First-principles data

| Formula | Space group | Method | Result |
|---|---|---|---|
| LiDySe2 | R-3m | r2SCAN | unit cell volume (hexagonal axes, Z = 3) 277.3 Å³ |
| ZrSi2 | Cmcm | r2SCAN | cell volume V (12 atoms) 201.0 Å³ |
| Hf<sub>4</sub>PdPtNi<sub>2</sub>Si<sub>4</sub> | Pm | MACE-MPA-0 (machine-learned potential) | unit cell volume (Z = 1) 208.0 Å³ |
| EuCd(OH)<sub>2</sub>Cl<sub>2</sub> | P3m1 | r2SCAN | unit cell volume 131.8 Å³; number of atoms in the cell 8; volume per atom 16.48 Å³ |
| body-centered cubic elemental tantalum | - | r2SCAN+rVV10 | unit cell volume 36.08 Å³; number of atoms in the cell 2 |
| La<sub>6</sub>TiNbBi<sub>10</sub> | P-31m | PET-OMAD-S (machine-learned potential) | cell volume V 518.9 Å³; number of atoms in the cell 18 |
| SrInF6 | Fm-3m | PET-MAD-S 1.6 (machine-learned potential) | unit cell volume (Z = 4) 711.9 Å³ |
| Ti6CuGe | Pm-3 | r2SCAN | volume of the unit cell 125.0 Å³; number of formula units Z 1 |
| DyAl2PBr6 | P2/c | r2SCAN+rVV10 | unit cell volume 1418 Å³; number of formula units Z 4 |
| HfTi2Ga4 | Immm | r2SCAN+SOC | unit cell volume (14 atoms) 229.3 Å³ |
| Li<sub>2</sub>GeSiSe<sub>4</sub> | Pmn2<sub>1</sub> | r2SCAN | unit cell volume (16 atoms) 381.1 Å³ |
| Ag<sub>5</sub>Si | Amm2 | r2SCAN | conventional cell volume (Z = 2) 201.9 Å³; volume per atom 16.83 Å³ |
| Cd<sub>3</sub>HgZn<sub>4</sub>Te<sub>8</sub> | R3m | r2SCAN | conventional cell volume (hexagonal axes) 1530 Å³; number of formula units Z 3; volume per atom 31.87 Å³ |
| β-gallium sesquiselenide | - | HSE06 | unit cell volume 509.8 Å³; number of formula units Z 4 |
| In2Al2P3Sb | Amm2 | PBEsol | unit cell volume 396.9 Å³; number of formula units Z 2; volume per atom 24.81 Å³ |
| Pb<sub>3</sub>Y<sub>4</sub>F<sub>18</sub> | P-42<sub>1</sub>c | r2SCAN | volume of the unit cell 683.5 Å³; number of atoms in the cell 50 |
| DyMoO4Br | P-1 | HSE06 | unit cell volume (Z = 4) 501.2 Å³ |
| Hf<sub>2</sub>Ti<sub>3</sub>N<sub>5</sub> | I4/mmm | PBEsol | volume of the conventional unit cell 204.9 Å³; number of formula units Z 2; volume per atom 10.25 Å³ |
| Pd<sub>3</sub>Au | R-3m | PBEsol | cell volume V (hexagonal axes) 181.6 Å³; number of atoms in the cell 12 |
| NaTl2TaO4 | Cm | N12 | conventional cell volume 307.4 Å³; number of atoms in the cell 16 |
| gold | Fm-3m | r2SCAN | cell volume V 71.25 Å³; number of atoms in the cell 4; volume per atom 17.81 Å³ |
| Ti<sub>2</sub>NiAg | Fm-3m | r2SCAN | conventional cell volume (16 atoms) 244.5 Å³ |
| B27 hafnium monoboride | - | r2SCAN | unit-cell volume 103.3 Å³; number of atoms in the cell 8 |
| palladium monosulfide | P6<sub>3</sub>/mmc | r2SCAN | volume of the conventional unit cell (Z = 2) 64.97 Å³ |